SevenNet-0 (machine-learned potential) gives In3GaP2Sb2 (space group R3m, rhombohedral) a cell volume V (hexagonal axes, 24 atoms) of 710.8 Å³. PBE+D3(BJ) gives SbTaP2Cl2 (space group P-6m2, hexagonal) a cell volume V (6 atoms) of 137.7 Å³ and a volume per atom of 22.96 Å³. MACE-MPA-0 (machine-learned potential) predicts that BaGa2As2O7 (space group R32, rhombohedral) has a cell volume V (hexagonal axes) of 658.6 Å³, a number of atoms in the cell of 36 and a volume per atom of 18.29 Å³. DFT (PBEsol) gives CaBe (space group Pmma, orthorhombic) a cell volume V of 97.91 Å³, a number of formula units Z of 2 and a volume per atom of 24.48 Å³.